DFT results

LiSr₂AgO₄ (P4/mmm), -3% uniaxial strain along [001]; PBEsol; lowest zone-center optical phonon frequency (negative if imaginary): 111.6 cm-1
GaAl3BAs5 (R3m), -2.25% biaxial strain in the (0001) plane, other dimensions held; PBEsol; lowest zone-center optical phonon frequency (negative if imaginary): 45.38 cm-1